Calculated properties

crystal & space group & system & theory & bandgap (GGA-PBE) [eV] \\
\hline
Cu$_{2}$ZnO$_{4}$ & Fd-3m & compare: mixture & DFT-PBE & 0.00 \\